Crystal	Space group	Functional	Result
ZrAu2Ga	I4/mmm, no. 139	PET-OMAD-S (machine-learned potential)	unit cell volume (Z = 2) 141.6 Å³
SrYAuS3	Cmcm, no. 63	GGA-PBEsol	unit cell volume 526.9 Å³; number of formula units Z 4
BeAg2SnTe3S	P1	BEEF-vdW	unit cell volume 233.4 Å³; number of atoms in the cell 8
SrCaO2	I4_1/amd, no. 141	PET-OMat-S (machine-learned potential)	unit cell volume 254.9 Å³; number of formula units Z 4
TaW2B6	R-3m, no. 166	N12	unit cell volume (hexagonal axes, Z = 3) 241.6 Å³; volume per atom 8.949 Å³
Hf4Sb2AsP	P-3m1, no. 164	r²SCAN+SOC	unit cell volume (8 atoms) 168.5 Å³
L11 NiCu	-	SevenNet-0 (machine-learned potential)	unit cell volume (hexagonal axes) 67.13 Å³; number of formula units Z 3
Al2Cu	P-3m1, no. 164	PET-MAD-S 1.6 (machine-learned potential)	unit cell volume (Z = 2) 86.11 Å³
Ni2PtIn5	R-3m, no. 166	r²SCAN	unit cell volume (hexagonal axes) 461.8 Å³; number of formula units Z 3
LaCdSi2	P-3m1, no. 164	r²SCAN	unit cell volume (Z = 2) 186.5 Å³; volume per atom 23.31 Å³
PbCd4Te5	Imm2, no. 44	PET-MAD-S 1.6 (machine-learned potential)	unit cell volume 747.8 Å³; number of atoms in the cell 20; volume per atom 37.39 Å³
Fe5PtPdNi3	Amm2, no. 38	r²SCAN	unit cell volume (Z = 2) 245.0 Å³; volume per atom 12.25 Å³